DFT results

Ge₃N₄(101̄0) (P31c)/GeTe(110) (Fm3̄m) interface by r2SCAN+rVV10 → W_sep 1.65 J/m2, shortest interfacial contact distance 1.83 Å, interface dipole 0.28 eV
Ti(0001) (P6₃/mmc)/AlSb(100) (F4̄3m) interface, lattice match 4 by r2SCAN+rVV10 (remark: this method failed a lab check: work of separation) → W_sep 2.59 J/m2
Pnma Ru2Si(100) on P6/mmm VB2(10-11) by r2SCAN+rVV10 → W_sep 4.18 J/m2, shortest interfacial contact distance 2.11 Å, work function of Ru₂Si minus that of VB₂ -0.23 eV
Ni₃Se₂(101̄1) (R32)/FePt(001) (P4/mmm) interface by r2SCAN+rVV10 → W_sep 2.90 J/m2, shortest interfacial contact distance 2.38 Å, work function of Ni₃Se₂ minus that of FePt 0.10 eV